{"compound": "KB3SeO7", "space_group": "P21/c", "method": "DFT-r2SCAN", "mean K Bader volume [Å^3]": 20.0, "mean B Bader volume [Å^3]": 1.5, "mean Se Bader volume [Å^3]": 17.5, "mean O Bader volume [Å^3]": 17.1}
{"compound": "CoSi2(111)/ScAlN2(110) [wurtzite (10-10)] interface", "method": "r²SCAN+rVV10", "shortest nearest-neighbor distance across the interface [Å]": 1.79, "interface dipole potential [eV]": 2.79}
{"compound": "PrPtAl", "space_group": "Pnma", "method": "DFT-r2SCAN", "formation energy from the elements [eV atom⁻¹]": -1.1}
{"compound": "chalcopyrite silver aluminium sulfide", "space_group": "I-42d", "system": "(101) facet, S termination above Al, from the bulk band edges", "method": "DFT-r2SCAN", "E_vac − E_VBM [eV]": 6.5}
{"compound": "Ti2AgAl3", "space_group": "Cmmm", "method": "EAM (force field)", "remark": "doubtful: it relaxed to a cell whose proportions differ from the given one's by over 8%; without LO-TO splitting", "ω_max(Γ) [cm^-1]": 276}
{"compound": "ScNbPt2Sn2", "space_group": "Pmn21", "system": "holes", "method": "HSE06 + spin-orbit coupling", "Seebeck coefficient at 600 K and a carrier concentration of 1e+18 cm⁻³ [uV/K]": 607, "Seebeck coefficient at 600 K and a carrier concentration of 1e+19 cm⁻³ [uV/K]": 410, "Seebeck coefficient at 600 K and a carrier concentration of 1e+20 cm⁻³ [uV/K]": 214, "Seebeck coefficient at 600 K and a carrier concentration of 1e+21 cm⁻³ [uV/K]": 60}
{"compound": "Ga2AlVO6", "space_group": "C2/c", "method": "r²SCAN+U", "magnetic moment [μ_B/atom]": 0.0}
{"compound": "Lu13Ni6In", "space_group": "R-3m", "method": "DFT-r2SCAN", "principal EFG component Vzz at the Ni site [×10²¹ V/m²]": 5.95, "ηQ(Ni)": 0.02, "modulus of the nickel nuclear quadrupole coupling e²Qq/h [MHz]": 23.3, "position of the highest-frequency peak in the nickel NQR spectrum [MHz]": 11.6, "principal EFG component Vzz at the In site [×10²¹ V/m²]": -1.24, "ηQ(In)": 0.00}